Simulation summary

When orthorhombic BeHgCdS3 (Imm2) is calculated with r2SCAN50, the theoretical band gap is 4.42 eV.
When beta-Na2PO3F is calculated with DFT-HSE06, the theoretical band gap is 6.56 eV.
We ran DFT-r2SCAN on monoclinic Ca3Pt2Si4 (C2/m) and found that its mean Bader basin volume (Ca) is 13.9 Å³, its mean Bader basin volume (Pt) is 32.0 Å³ and its mean Bader basin volume (Si) is 20.9 Å³.
We ran r2SCAN+rVV10 with HSE06 band edges on the point defect N_Se in monoclinic silicon diselenide (P21/c) (site 4e at 0.49 0.19 0.73) (remark: further charges may be stable) and found that its transition level above valence band (0/-1) is 0.90 eV and its transition level below conduction band (0/-1) is 2.34 eV.